Computed values

PBEsol predicts that uranium nitride chloride (UNCl) (P4/nmm) (+3% strain along the [001] axis, no transverse cell relaxation) (remark: doubtful) has a DOS within ~0.2 eV of E<sub>F</sub> of 1.724 states/eV per atom and a spin polarisation in the vicinity of the Fermi level of 99.45 %.